According to r2SCAN, Ba2ScSbO6 in Fm-3m has a unit cell volume (40 atoms) of 555.6 Å³. At the HISS level, cubic perovskite calcium stannate shows a unit cell volume of 63.55 Å³ and a number of atoms in the cell of 5.